First-principles data

## Tl2Ga2S3Se [No. 160]
r2SCAN+D3(BJ) results
unit cell volume (hexagonal axes): 606.7 Å³
number of formula units Z: 3
volume per atom: 25.28 Å³

## GeP3 [No. 166]
r2SCAN+rVV10 results
unit cell volume (hexagonal axes): 427.7 Å³
number of formula units Z: 6

## Ge2C3 [I-4m2]
DFT (r2SCAN) results
unit cell volume: 212.4 Å³
number of atoms in the cell: 20

## SnSi9 [No. 82]
DFT (LDA) results
unit cell volume: 415.8 Å³
number of formula units Z: 2

## MgZnO2 [R3m]
DFT (PBE) results
unit cell volume (hexagonal axes): 148.8 Å³
number of atoms in the cell: 12

## Sr2HfGeO6 [No. 225]
DFT (PBEsol) results
unit cell volume (40 atoms): 490.3 Å³

## TiSn2SSe5 [Cm]
PBE+D3(BJ) results
unit cell volume (Z = 2): 423.7 Å³

## Cd2ZnSe3 [No. 44]
hybrid DFT (HSE06) results
unit cell volume: 322.9 Å³
number of formula units Z: 2

## 2H-CuAlO2 [P63/mmc]
DFT (LDA) results
unit cell volume: 77.56 Å³
number of atoms in the cell: 8

## fcc Au
DFT (r2SCAN) results
unit cell volume: 70.24 Å³
number of atoms in the cell: 4
volume per atom: 17.56 Å³

## Ba2FeSbO6 [Fm-3m]
r2SCAN+U results
unit cell volume (Z = 4): 533.6 Å³

## NbCo2CdP3 [No. 38]
r2SCAN+rVV10 results
unit cell volume: 1998 Å³
number of formula units Z: 20

## CuAuAl2O4 [No. 187]
DFT (r2SCAN) results
unit cell volume: 84.24 Å³
number of formula units Z: 1
volume per atom: 10.53 Å³

## NbZr3CN3 [No. 25]
DFT (r2SCAN) results
unit cell volume (8 atoms): 95.48 Å³

## TaZr2Mo5 [I4/mmm]
DFT (PBEsol) results
unit cell volume (Z = 2): 269.2 Å³

## Ti4V [I4/m]
HSE03 results
unit cell volume: 165.3 Å³
number of formula units Z: 2
volume per atom: 16.53 Å³

## Al2BPAs2 [No. 119]
DFT (PBE) results
unit cell volume (12 atoms): 232.4 Å³

## In2Al3As5 [No. 44]
PET-MAD-S 1.6 (machine-learned potential) results
unit cell volume (20 atoms): 499.0 Å³

## In4N3Sb [No. 25]
hybrid DFT (HSE06) results
unit cell volume (8 atoms): 151.5 Å³

## PtCu [No. 123]
DFT (r2SCAN) results
unit cell volume (2 atoms): 26.95 Å³
volume per atom: 13.47 Å³

## Y3Co13Al2 [No. 65]
DFT (r2SCAN) results
unit cell volume: 511.6 Å³
number of formula units Z: 2
volume per atom: 14.21 Å³

## YRhInAl4 [P4/mmm]
DFT (PBEsol) results
unit cell volume (7 atoms): 129.7 Å³

## La2C2N4IBr [No. 6]
AM05 results
unit cell volume (10 atoms): 175.0 Å³

## Ag2CuNTe4 [No. 121]
MACE-MPA-0 (machine-learned potential) results
unit cell volume: 427.4 Å³
number of formula units Z: 2
volume per atom: 26.71 Å³